Within hybrid DFT (HSE06), BaFeRhO6 (P312) (remark: doubtful; other calculations of this phase find no net moment) is found to have a net moment of 1.00 μB per formula unit.
hexagonal Li4PtSn (No. 191) was studied in DFT (r2SCAN), where its magnetic moment equals 0.00 μB per formula unit.
Within DFT (r2SCAN), Ge5SeS4 (R3m) is found to have a total magnetic moment of 0.00 μB per formula unit.
Within DFT-PBE, monoclinic LaTiO3Se (No. 12) is found to have a net moment per formula unit of 0.00 μB.